Calculated properties

* amorphous calcium aluminum silicon oxide (Al/(Ca+Al+Si) = 0.38, Si/(Ca+Al+Si) = 0.22): r2SCAN+rVV10 (remark: a learned potential made the glass; this method failed its lab check; its conductivities tend to be low) Allen-Feldman thermal conductivity (600 K) 1.10 W/(m K)
* monoclinic Li₂In₂SiSe₆ in Cc, antisite In on the Li sublattice, Wyckoff site 4a, x = 0.21, y = 0.3, z = 0.67: r2SCAN+rVV10 with HSE06 band edges (remark: further charges may be stable) zero phonon line (hole capture at charge +1) 1.49 eV, relaxation energy (hole capture at charge +1) 0.51 eV, mean phonon energy (hole capture at charge +1) 19 meV, lower bound on the Huang Rhys factor (hole capture at charge +1) 26.1, classical barrier to nonradiative capture (hole capture at charge +1) 0.48 eV, emission peak if radiative (hole capture at charge +1) 0.98 eV
* rutile zinc(II) fluoride, (100) face, top layer F, then Zn, from the bulk band edges: HSE surface ionization energy 10.54 eV
* tetragonal In₅GaAs₆ in P4̄m2: r²SCAN lowest optical phonon at the zone centre (negative if imaginary) 40.43 cm⁻¹, lattice thermal conductivity across the c axis at 300 K 17.45 W/(m K)
* hexagonal SrZnSi in P6̄m2: r²SCAN absorption of a small sphere in water (400 to 700 nm) 15 μm²/μm³, absorption of a small sphere in water (700 to 1350 nm) 3.2 μm²/μm³
* monolayer ZrS2 on Tl(10-10): r2SCAN+rVV10 unrelaxed work of separation 0.572 J/m², spacing 2.71 Å, work function of the contact 3.689 eV, change of vacuum level on adding the sheet 1.557 eV
* orthorhombic Cu₂FeSiSe₄ in Pmn2₁: r²SCAN magnetic moment 0.00 μB/atom
* Cs4Mn2PdF12 in I41/amd: r2SCAN+U mean spins with what they induce (Mn) 4 μB
* trigonal NaScPuBr₆ in P3̄1c: r2SCAN+rVV10 shifted to the HSE06 gap calculated onset above band gap 0.07 eV, onset of direct absorption at 10 per μm 0.96 eV, efficiency of an ideal solar cell 0.5 μm thick by direct absorption 26.8 %
* tetragonal Al₂SiS in I4̄2d: r²SCAN formation energy -0.44 eV/atom
* LiFeI4 in P2/m, spins ferromagnetic: rev-vdW-DF2 formation energy -0.75 eV/atom
* ScMg14Ag in P4/mmm: r²SCAN mean Bader charge (Sc) 0.81 e, mean Bader charge (Mg) 0.13 e, mean Bader charge (Ag) -2.66 e
* orthorhombic Mg₃Zr₂Ti₂ in Cmmm: r²SCAN states at the Fermi level per eV per atom of its element (Zr 4d) 0.45, states at the Fermi level per eV per atom of its element (Ti 3d) 0.91
* tetragonal SrPtSnSi₂ in I4mm: r²SCAN reflectance (450 nm) 50 %, reflectance (550 nm) 48 %, reflectance (633 nm) 51 %, reflectance (650 nm) 51 %
* trigonal Ag₂NiTi₂S₆ in P3̄1m: r²SCAN volume 18.4 Å³/atom
* rhombohedral zinc metatitanate (0001) deposited on orthorhombic germanium selenide (100): r2SCAN+rVV10 with HSE06 band edges valence offset (film less substrate) -2.09 eV, conduction offset (film less substrate) 1.33 eV
* double perovskite Ba₂DySbO₆: r²SCAN (remark: 4f levels left out) gap slope with pressure 80.4 meV/GPa, calculated gap slope with log volume -11.8 eV, calculated least direct gap slope with log volume -11.8 eV, hydrostatic bulk modulus 147 GPa
* (H3O)Ti2O3(HF)F3·2H2O in P-1: r2SCAN+rVV10 formation energy -2.03 eV/atom
* P-3m1 CaI2(0001) on R-3c Fe2O3(0001): r2SCAN+rVV10 with HSE06 band edges valence offset (film less substrate) -1.13 eV, conduction offset (film less substrate) -0.296 eV
* orthorhombic MnPt₃O₆ in Cmmm: r2SCAN+U and PBEsol+U highest polar longitudinal frequency 714 cm-1
* monoclinic Ca₂PdSn₃ in Cm: MACE-MPA-0 (machine-learned potential) bulk modulus 48 GPa
* Zr35Ti36FeAl36 in R-3m: r²SCAN volume 18.4 Å³/atom
* monoclinic MgAl₂GeO₆ in C2/c: r²SCAN mean Bader basin volume (Mg) 5.3 Å³, mean Bader basin volume (Al) 3.3 Å³, mean Bader basin volume (Ge) 8.1 Å³, mean Bader basin volume (O) 15.3 Å³
* orthorhombic BaTaS₃ in Pnma: r²SCAN interband ε2 (3 eV) 11, interband ε2 (5 eV) 4.4
* triclinic AgNi₂TeO₆ in P1: r2SCAN+U magnetic moment 0.10 μB/atom
* orthorhombic IrOF₂ in Pca2₁: HSE calculated band gap 0.71 eV
* YCr6P4 in P-6m2: r²SCAN formation energy -0.64 eV/atom
* orthorhombic CdSiAsP in I2₁2₁2₁, n-type carriers: HSE06+SOC Seebeck coefficient at 300 K (doping 1e+18 per cm³) -356 μV/K, Seebeck coefficient at 300 K (doping 1e+19 per cm³) -180 μV/K, Seebeck coefficient at 300 K (doping 1e+20 per cm³) -87 μV/K, Seebeck coefficient at 300 K (doping 1e+21 per cm³) -38 μV/K
* SrMgAg in P4/nmm: r²SCAN density of states within about 0.2 eV of the Fermi level 0.620 states/eV per atom, Drude plasma energy (mean over directions) 5.072 eV, Drude plasma energy (in the basal plane) 5.719 eV, Drude plasma energy (along c) 3.428 eV, resistivity times mean free path, ρλ (mean over directions) 13.67 10⁻¹⁶ Ω m², resistivity times mean free path, ρλ (in the basal plane) 11.06 10⁻¹⁶ Ω m²
* tetragonal perovskite strontium tin oxide, antisite Sr on the Sn sublattice: r2SCAN with HSE06 band edges (remark: further charges may be stable) transition level above valence band (-1/-2) 1.56 eV, transition level below conduction band (-1/-2) 1.91 eV
* a-Se-Sb-As (22 at.% Sb and 14 at.% As, balance Se): r2SCAN+rVV10 (remark: a learned potential made the glass; its conductivities tend to be high) Cahill-Pohl minimum thermal conductivity at 300 K 0.26 W/(m K), Cahill-Pohl minimum thermal conductivity at high temperature 0.26 W/(m K), longitudinal speed of sound 2.21 km/s, transverse speed of sound 1.16 km/s
* trigonal Li₃H₂F in P3̄m1: vdW-DF-cx bulk modulus 46 GPa